Simulation summary

HSE06 run on ScMgNiIn (No. 216) finished: total magnetic moment = 0.00 μB/formula unit
r²SCAN run on Fe4(OH)3Cl5 (P1) finished: total magnetic moment = 0.00 μB/formula unit
r2SCAN+rVV10 run on IrB6O12 (No. 148) finished: total magnetic moment = 0.00 μB/formula unit
r2SCAN+rVV10 run on LiAuO2 (C2/m) finished: total magnetic moment = 0.00 μB/formula unit
r2SCAN+U+rVV10 run on CrF2 (No. 88) finished: total magnetic moment = 0.00 μB/formula unit
r²SCAN run on LiPtVO4 (No. 74) finished: total magnetic moment = 0.00 μB/formula unit
r²SCAN run on Cu3TeS2 (P3m1) finished: total magnetic moment = 0.00 μB/formula unit
r²SCAN run on ZrFe4P2H (No. 118) finished: total magnetic moment = 8.63 μB/formula unit